Simulation summary

NbMnGa in Imma by DFT-r2SCAN => ωp 1.90 eV, Fermi-surface rms average of vF 2.42 ×10⁵ m/s, product of resistivity and mean free path 35.7 ×10⁻¹⁶ Ω m², min. plasma freq. 1.55 eV, maximum Drude plasma frequency 2.44 eV, resistivity × MFP along the best axis 22.1 ×10⁻¹⁶ Ω m²
CeAuSiH in P-3m1 by DFT-r2SCAN => ωp 2.19 eV, Fermi-surface rms average of vF 3.32 ×10⁵ m/s, product of resistivity and mean free path 36.6 ×10⁻¹⁶ Ω m², min. plasma freq. 2.12 eV, maximum Drude plasma frequency 2.33 eV, resistivity × MFP along the best axis 29.7 ×10⁻¹⁶ Ω m²